DFT results

Formula; Theory; Remark; Result
CoAl(100) [Pm-3m]/MgO(100) [Fm-3m] interface; r2SCAN+rVV10; this method failed a lab check: work of separation; work of separation 1.55 J m⁻²
NiAl(110)/Hf-terminated orthorhombic perovskite-type SrHfO3(010); r2SCAN+rVV10; this method failed a lab check: a work of adhesion's change between two substrates; "work of separation 1.31 J m⁻²; Wad (capped at 2γ_metal) 1.31 J m⁻²; equilibrium wetting angle θeq 110 °"
Bi2O2Se(103) [I4/mmm]/Bi2GeTe4(0001) [R-3m] interface; r2SCAN+rVV10; -; "work of separation 0.366 J m⁻²; shortest nearest-neighbor distance across the interface 3.22 Å; interfacial dipole energy 0.0136 eV"
BiOCl(001) [P4/nmm]/As2Te3(100) [C2/m] interface; r2SCAN+rVV10; -; "work of separation 0.223 J m⁻²; shortest nearest-neighbor distance across the interface 3.44 Å; interfacial dipole energy 0.276 eV"
Fm-3m Al(110) on P21/c TlAsS2(001); r2SCAN+rVV10; this method failed a lab check: work of separation; work of separation 0.779 J m⁻²
CuAlSe2(110) [I-42d]/RbTbSe2(10-11) [R-3m] interface; r2SCAN+rVV10; -; "work of separation 0.363 J m⁻²; shortest nearest-neighbor distance across the interface 2.38 Å; interfacial dipole energy 1.26 eV"
NbPd3(101) [I4/mmm]/BN(0001) [P63/mmc] interface; r2SCAN+rVV10; this method failed a lab check: work of separation; work of separation 0.934 J m⁻²
KCl(100) [Fm-3m]/Bi12GeO20(100) [I23] interface; r2SCAN+rVV10; -; "work of separation 0.425 J m⁻²; shortest nearest-neighbor distance across the interface 2.52 Å; interfacial dipole energy -0.541 eV"
AlInP2(112) [P-4m2] [zincblende (110)]/La2O3(110) [Ia-3] interface; r2SCAN+rVV10; -; "work of separation 1.65 J m⁻²; shortest nearest-neighbor distance across the interface 1.77 Å; interfacial dipole energy 3.00 eV"
Bi(01-12) [R-3m]/Si2N2O(010) [Cmc21] interface; r2SCAN+rVV10; this method failed a lab check: work of separation; work of separation 0.74 J m⁻²
P4mm BaTiO3(100) on I41/amd Mg2NF(001); r2SCAN+rVV10; -; "work of separation 3.07 J m⁻²; shortest nearest-neighbor distance across the interface 1.96 Å; interfacial dipole energy 1.64 eV"
Immm Ti3B4(001) on Fm-3m Cu(110), fit 3; r2SCAN+rVV10; -; "work of separation 3.36 J m⁻²; shortest nearest-neighbor distance across the interface 2.08 Å; contact potential -0.804 eV"
Au(111) [Fm-3m]/AlInN2(010) [Pmc21] [wurtzite (10-10)] interface, lattice match 2; r2SCAN+rVV10; this method failed a lab check: work of separation; work of separation 1.74 J m⁻²
Pt(100) [Fm-3m]/CdCl2(0001) [R-3m] interface; r2SCAN+rVV10; this method failed a lab check: work of separation; work of separation 0.418 J m⁻²
NbN(100) [Fm-3m]/V3Ge(100) [Pm-3n] interface; r2SCAN+rVV10; -; "work of separation 2.96 J m⁻²; shortest nearest-neighbor distance across the interface 1.94 Å; contact potential -0.395 eV"
RbCl(100) [Fm-3m]/PbTe(100) [Fm-3m] interface, lattice match 2; r2SCAN+rVV10; -; "work of separation 0.235 J m⁻²; shortest nearest-neighbor distance across the interface 3.11 Å; interfacial dipole energy -0.527 eV"
Pm-3m TbZn(110) on Pm-3n Nb3Pt(110); r2SCAN+rVV10; -; "work of separation 3.68 J m⁻²; shortest nearest-neighbor distance across the interface 2.50 Å; contact potential -1.21 eV"
Ca2GeO4(101) [Pnma]/Ag2GeS3(100) [Cmc21] interface; r2SCAN+rVV10; -; "work of separation 0.78 J m⁻²; shortest nearest-neighbor distance across the interface 2.24 Å; interfacial dipole energy -1.90 eV"
Ti3Al(0001) [P63/mmc]/BaMgF4(010) [Cmc21] interface; r2SCAN+rVV10; this method failed a lab check: work of separation; work of separation 0.67 J m⁻²
Ir2P(111) [Fm-3m]/YOF(0001) [R-3m] interface; r2SCAN+rVV10; this method failed a lab check: work of separation; work of separation 0.54 J m⁻²
TiRe(110) [Pm-3m]/FeAl3Si2(110) [Pbcn] interface; r2SCAN+rVV10; -; "work of separation 4.14 J m⁻²; shortest nearest-neighbor distance across the interface 2.41 Å; contact potential 0.20 eV"
MgS(100) [Fm-3m]/GaSb(110) [F-43m] interface; r2SCAN+rVV10; -; "work of separation 0.25 J m⁻²; shortest nearest-neighbor distance across the interface 3.27 Å; interfacial dipole energy 0.10 eV"
InGaSb2(100) [P-4m2] [zincblende (110)]/MoSe2(0001) [P63/mmc] interface; r2SCAN+rVV10; -; "work of separation 0.24 J m⁻²; shortest nearest-neighbor distance across the interface 3.39 Å; interfacial dipole energy -0.10 eV"
CoSn2(101) [I4/mcm]/RbO(011) [Immm] interface; r2SCAN+rVV10; this method failed a lab check: work of separation; work of separation 0.38 J m⁻²